Calculated properties

r²SCAN run on orthorhombic BiCuSF₂ (space group Cmcm), (100) face, outermost layer BiCuSF₂, subsurface BiCuSF₂, from the bulk band edges finished: surface electron affinity = 3.81 eV
r²SCAN run on trigonal Ag₂CeN₂ (space group P3̄m1), -2.4% (0001) biaxial strain finished: volume = 14.9 Å³ per atom